DFT results

MgBe2S3 in Cc, no. 9, Be-site Al (Al_Be), 4a site at x = 0.5, y = 0.24, z = 0.99, growth conditions giving the lowest defect formation energy by r²SCAN with HSE06 band edges -> ΔEf(q = +1) with the Fermi energy at the VBM -2.49 eV
β-silicon nitride, N-site P (P_N), 6h position, fractional coordinates 0.33, 0.3, 0.25, optimal growth conditions for forming this defect by r²SCAN with HSE06 band edges (remark: further charges may be stable) -> ΔEf(q = +4) with the Fermi energy at the VBM 2.93 eV, ΔEf(q = +3) with the Fermi energy at the VBM 2.41 eV, ΔEf(q = +2) with the Fermi energy at the VBM 2.10 eV, ΔEf(q = +1) with the Fermi energy at the VBM 2.13 eV, ΔEf(q = 0) with the Fermi energy at the VBM 3.09 eV, ΔEf(q = -1) with the Fermi energy at the VBM 8.38 eV